First-principles data

1. pyrochlore TaTlO₃: r²SCAN+rVV10 volume per atom 15.0 Å3/atom
2. YTl₃I₆ (space group C2): r²SCAN+rVV10 E above hull 42 meV per atom, cohesion energy 3.07 eV per atom, mass per unit volume 5.49 g/cc, formation energy per atom including spin-orbit coupling -0.996 eV per atom
3. AlInCdSe₄ (space group I4̄), fixed MgInAlSe₄ cell: RS-DDH theoretical bandgap 2.53 eV
4. Sn₃AgSe₄ (space group Cmmm): r²SCAN+rVV10 Drude plasma energy ħΩ_p 3.64 eV, Fermi velocity v_F (rms) 5.60 ×10⁵ m/s, figure of merit ρ_0λ 22.0 ×10⁻¹⁶ Ω m², lowest plasma frequency ω_p 3.49 eV, largest principal plasma frequency 3.89 eV, ρ_0λ along the best axis 18.8 ×10⁻¹⁶ Ω m²
5. ZnCdSe (Zn fraction 0.5625)/MgSeTe (Te fraction 0.25), strained to Zn₀.₆₂₅Cd₀.₃₇₅Se (001): HSE06+SOC conduction band offset ΔE_c (positive if lower in Zn₀.₅₆₂₅Cd₀.₄₃₇₅Se) 0.908 eV, valence band offset ΔE_v (positive if lower in MgSe₀.₇₅Te₀.₂₅) 0.0613 eV, theoretical band gap of Zn₀.₅₆₂₅Cd₀.₄₃₇₅Se 1.80 eV, theoretical band gap of MgSe₀.₇₅Te₀.₂₅ 2.77 eV
6. Hf2Ti3Fe8Sb3 (space group Pm-3m), double counting: fixed, bands: r2scan, kelvin: 600: r²SCAN+DMFT at 600 K with a fixed double counting percentage of magnetic-ion-derived states at the poorer edge of the DMFT gap E_g, reported as 0 if E_g is zero or set by a wide band 0.00 %
7. C₁₆H₁₈ClN₃O (space group P1̄): r²SCAN+SOC spin splitting ΔE_VB 0.00 meV, valence-band spin-splitting coefficient α 0.00 eV Å, energy separation of the spin-split conduction bands 0.00 meV, SOC-induced spin-splitting parameter α (conduction band) 0.00 eV Å
8. Gd₃NbO₇(100) (Cmcm) deposited on Ga₂AsP(112) (P4̄m2) [zincblende (110)]: r²SCAN+rVV10 work of separation 1.23 J/m², shortest nearest-neighbor distance across the interface 1.84 Å, dipole-induced potential shift at the interface -2.63 eV
9. C₆N₆O₃ (space group P2₁/c), at a pressure of 6 GPa: GGA-PBEsol theoretical smallest valence-to-conduction band gap at the same k-point 3.428 eV
10. GaGeS (space group R3̄m): r²SCAN+SOC (remark: The undoped crystal's own electrons and holes change the coefficient by 10 μV/K or more up to 10¹⁸ per cm³ at 600 K and up to 10¹⁹ at 900 K, and the second set's often at heavier doping and lower temperature too. Those values, of which some even have their sign reversed, hang on the gap, and on giving electrons and holes the same relaxation time. r2SCAN usually makes a gap too narrow. HSE06 gives these bands a gap of 0.67 eV) undoped electrical conductivity over relaxation time along the a axis at 300 K 0.0028 ×10¹⁸ per Ω m s, undoped electrical conductivity over relaxation time along the a axis at 600 K 0.15 ×10¹⁸ per Ω m s, undoped electrical conductivity over relaxation time along the a axis at 900 K 0.73 ×10¹⁸ per Ω m s, σ_cc/τ at zero doping and T = 300 K 0.0014 ×10¹⁸ per Ω m s, σ_cc/τ at zero doping and T = 600 K 0.075 ×10¹⁸ per Ω m s, σ_cc/τ at zero doping and T = 900 K 0.32 ×10¹⁸ per Ω m s
11. Bi₅MnLa₃ (space group P6₃/mcm): r²SCAN+SOC anisotropy constant K -4.00 MJ/m³, magneto-crystalline anisotropy energy E_MCA -6.7 meV per magnetic atom, spin magnetisation 0.16 T
12. Ra₂B₅O₉I (space group Pnn2), missing iodine atom, 2b lattice site, (x, y, z) = (0, 0.5, -0.13), growth limit where this defect forms most easily: r²SCAN with HSE06 band edges formation energy with the Fermi level at midgap -0.09 eV
13. ThGeO4 (space group I41/a), at 600 K: r2SCAN meta-GGA frequency below which phonons contribute 50% of κ_L 57 cm-1, frequency below which phonons contribute 90% of κ_L 277 cm-1
14. ordered LaAu₂Sn₁.₅Ge₀.₅ (space group P4̄m2): r2SCAN meta-GGA electric field gradient V_zz at La 2.48 ×10²¹ V/m², EFG asymmetry parameter η at the La site 0.39, La quadrupolar coupling constant C_Q (absolute value) 12.3 MHz, highest nuclear quadrupole resonance frequency of lanthanum 2.60 MHz, electric field gradient V_zz at Ge -7.99 ×10²¹ V/m², EFG asymmetry parameter η at the Ge site 0.00
15. InRu₃Y₄ (space group P4/mmm): GGA-PBEsol bulk resistivity at room temperature 15.3 uOhm cm
16. Rh₂Sb (space group Fm3̄m): r2SCAN meta-GGA E_form -0.37 eV per atom
17. SrTlBr₃ (space group P2₁/m): r²SCAN+rVV10 electric field gradient V_zz at Tl -4.60 ×10²¹ V/m², EFG asymmetry parameter η at the Tl site 0.85, electric field gradient V_zz at Sr 2.69 ×10²¹ V/m², EFG asymmetry parameter η at the Sr site 0.12, Sr quadrupolar coupling constant C_Q (absolute value) 19.8 MHz, highest nuclear quadrupole resonance frequency of strontium 3.30 MHz
18. FeO (111) surface (space group C2/m), FeO termination above FeO: r²SCAN+U energy of the lowest unoccupied surface state below the CBM 0.70 eV, directionally averaged tensile surface stress 2.2 N/m
19. Zr₂Hf₂C₃Cl₂ (space group P3̄m1): r²SCAN+D4 B_0 75 GPa
20. Ca3In2As4 (space group Pnnm), Sn on In's site, in the growth that favours it most: r²SCAN+rVV10 with HSE06 band edges formation energy with the Fermi level at midgap 0.38 eV
21. Au₅MgAs (space group P4/mmm): r2SCAN meta-GGA mean imaginary dielectric constant ε₂ due to interband transitions at wavelengths of 800 to 2500 nm 37
22. Ti3Sn (space group Pm-3n): HSE06 hybrid DFT theoretical bandgap 0.00 eV
23. Be₁₇W₂ (space group R3̄m): r2SCAN meta-GGA minimum Be–Be interatomic distance 2.07 Å, W–Be nearest-neighbor distance 2.53 Å
24. β-V₂Mg₂O₇, missing oxygen atom, 2i site, fractional coordinates 0.32, 0.26, 0.23, growth regime where this defect forms most readily: r²SCAN with HSE06 band edges (remark: further charges may be stable) formation energy at the VBM for charge state +2 -4.17 eV, formation energy at the VBM for charge state +1 -1.46 eV